DFT results

* MgPd3Al3 [R-3m]: r2SCAN meta-GGA L* 82, CIELAB red-green coordinate a* 12, CIELAB b* 27, chroma in the CIE L*a*b* colour space 30
* BiSr₄SbO [I4mm]: r²SCAN+rVV10 shifted to the HSE06 gap theoretical blueshift of the absorption onset from the bandgap 0.14 eV, E_onset (direct absorption, α = 10/μm) 2.29 eV, direct absorption coefficient at 589 nm 7.3 per μm, ideal solar cell efficiency η (thickness L = 0.5 μm, direct absorption) 26.1 %
* Ge₄SeS₃ [P1̄]: r²SCAN+rVV10 and r²SCAN frequency of the most intense IR-active phonon 222 cm^-1, I_IR of the strongest band 788 km/mol, infrared intensity sum 3636 km/mol, frequency of the highest polar LO mode 325 cm^-1
* Sn₃Ir₂NiLa₃ [P6̄2m]: r2SCAN meta-GGA mean imaginary dielectric constant ε₂ due to interband transitions at wavelengths of 800 to 2500 nm 29